r²SCAN run on Ca2ScIn3 (space group Cmmm) finished: Ca 3d partial density of states at the Fermi level per eV per Ca atom = 0.30, Sc 3d partial density of states at the Fermi level per eV per Sc atom = 0.89, In 5s partial density of states at the Fermi level per eV per In atom = 0.036, In 5p partial density of states at the Fermi level per eV per In atom = 0.35
r²SCAN run on Sr2CaAl9 (space group R-3m) finished: Sr 4d partial density of states at the Fermi level per eV per Sr atom = 0.36, Ca 3d partial density of states at the Fermi level per eV per Ca atom = 0.35, Al 3p partial density of states at the Fermi level per eV per Al atom = 0.30
r²SCAN run on TaCuGaAl (space group Pmmm) finished: Ta 5d partial density of states at the Fermi level per eV per Ta atom = 0.56, Cu 3d partial density of states at the Fermi level per eV per Cu atom = 0.069, Ga 4s partial density of states at the Fermi level per eV per Ga atom = 0.007, Ga 4p partial density of states at the Fermi level per eV per Ga atom = 0.10, Al 3p partial density of states at the Fermi level per eV per Al atom = 0.081
r²SCAN run on Hf2Cr3Al (space group R-3m) finished: Hf 5d partial density of states at the Fermi level per eV per Hf atom = 1.07, Cr 3d partial density of states at the Fermi level per eV per Cr atom = 0.60, Al 3p partial density of states at the Fermi level per eV per Al atom = 0.22
r²SCAN run on Co5RhIr4 (space group P-1) finished: Co 3d partial density of states at the Fermi level per eV per Co atom = 0.78, Rh 4d partial density of states at the Fermi level per eV per Rh atom = 0.67, Ir 5d partial density of states at the Fermi level per eV per Ir atom = 0.63
r²SCAN run on Ti4Ni2Pd3 (space group C2/m) finished: Ti 3d partial density of states at the Fermi level per eV per Ti atom = 1.27, Ni 3d partial density of states at the Fermi level per eV per Ni atom = 0.52, Pd 4d partial density of states at the Fermi level per eV per Pd atom = 0.23
r²SCAN run on Zr2Zn2GaAl (space group P-6m2) finished: Zr 4d partial density of states at the Fermi level per eV per Zr atom = 0.79, Zn 3d partial density of states at the Fermi level per eV per Zn atom = 0.016, Ga 4s partial density of states at the Fermi level per eV per Ga atom = 0.006, Ga 4p partial density of states at the Fermi level per eV per Ga atom = 0.11, Al 3p partial density of states at the Fermi level per eV per Al atom = 0.14
r²SCAN run on Rb4IO6 (space group R-3c) finished: I 5p partial density of states at the Fermi level per eV per I atom = 0.00, O 2p partial density of states at the Fermi level per eV per O atom = 1.06
r²SCAN run on Cu6AsSe2 (space group C2/c) finished: Cu 3d partial density of states at the Fermi level per eV per Cu atom = 0.26, As 4s partial density of states at the Fermi level per eV per As atom = 0.021, As 4p partial density of states at the Fermi level per eV per As atom = 0.69, Se 4p partial density of states at the Fermi level per eV per Se atom = 0.61
r²SCAN run on IrSn2 (space group Fm-3m) finished: Ir 5d partial density of states at the Fermi level per eV per Ir atom = 0.35, Sn 5s partial density of states at the Fermi level per eV per Sn atom = 0.064, Sn 5p partial density of states at the Fermi level per eV per Sn atom = 0.32
r²SCAN run on Zr3Ru (space group Immm) finished: Zr 4d partial density of states at the Fermi level per eV per Zr atom = 0.98, Ru 4d partial density of states at the Fermi level per eV per Ru atom = 0.34
r²SCAN run on VNi4Zn3 (space group P4/mmm) finished: V 3d partial density of states at the Fermi level per eV per V atom = 1.36, Ni 3d partial density of states at the Fermi level per eV per Ni atom = 0.47, Zn 3d partial density of states at the Fermi level per eV per Zn atom = 0.011
r²SCAN run on Y10In3As3 (space group P-62m) finished: Y 4d partial density of states at the Fermi level per eV per Y atom = 0.45, In 5s partial density of states at the Fermi level per eV per In atom = 0.008, In 5p partial density of states at the Fermi level per eV per In atom = 0.19, As 4s partial density of states at the Fermi level per eV per As atom = 0.005, As 4p partial density of states at the Fermi level per eV per As atom = 0.040
r²SCAN run on TaNbInC (space group P-3m1) finished: Ta 5d partial density of states at the Fermi level per eV per Ta atom = 0.72, Nb 4d partial density of states at the Fermi level per eV per Nb atom = 0.69, In 5s partial density of states at the Fermi level per eV per In atom = 0.004, In 5p partial density of states at the Fermi level per eV per In atom = 0.13, C 2p partial density of states at the Fermi level per eV per C atom = 0.064
r²SCAN run on YMg5Pd2 (space group Immm) finished: Y 4d partial density of states at the Fermi level per eV per Y atom = 1.08, Pd 4d partial density of states at the Fermi level per eV per Pd atom = 0.12
r2SCAN+rVV10 run on AgBiSbS4 (space group Imma) finished: Ag 4d partial density of states at the Fermi level per eV per Ag atom = 0.17, Bi 6s partial density of states at the Fermi level per eV per Bi atom = 0.014, Bi 6p partial density of states at the Fermi level per eV per Bi atom = 0.032, Sb 5s partial density of states at the Fermi level per eV per Sb atom = 0.59, Sb 5p partial density of states at the Fermi level per eV per Sb atom = 0.023, S 3p partial density of states at the Fermi level per eV per S atom = 0.48